## monoclinic Ti$_2$S$_3$Se (space group Cm), sheet, 3 layers
PBE+D3(BJ) results
energy of cleavage: 0.5 J/m2

## FrIF (space group R-3m)
r2SCAN+rVV10 results
ρ: 4.92 g/cc
decomposition energy (negative if stable): 64 meV atom⁻¹

## tetragonal SmH$_3$ (space group I4/mmm), temperature: 600, doping: 20
DFT (r2SCAN) results
remark: 4f levels left out
theoretical CBM − VBM energy difference with spin-orbit interaction (negative for overlap): 0.15 eV

## BaSr3CaPt5 (space group Cmcm)
r2SCAN+rVV10 results
volume per atom: 26 Å3/atom